DFT results

B2 YZn in Pm-3m / SevenNet-0 (machine-learned potential) / unit-cell volume (Z = 1): 45.94 Å³
Cu₂Au₆Al in P4₂/mnm / DFT-r2SCAN / cell volume V: 284.8 Å³ / number of formula units Z: 2
Cu2ZrTe3 in C2/m / DFT-PBEsol / volume of the unit cell: 578.4 Å³ / number of atoms in the cell: 24
wurtz-stannite Ag₂CdGeS₄ / DFT-r2SCAN / unit cell volume: 367.6 Å³ / number of atoms in the cell: 16
YLuAl₂O₆ in P2₁/c / DFT-PBEsol / unit cell volume: 238.0 Å³ / number of atoms in the cell: 20
CdHgZnSe₃ in Cm / PET-OMat-S (machine-learned potential) / unit cell volume (12 atoms): 335.2 Å³
TiWTaAl in F-43m / PET-OMAD-S (machine-learned potential) / volume of the conventional unit cell: 255.9 Å³ / number of atoms in the cell: 16
Ga3SbNAs3 in Amm2 / PET-MAD-S 1.6 (machine-learned potential) / volume of the conventional unit cell: 335.4 Å³ / number of atoms in the cell: 16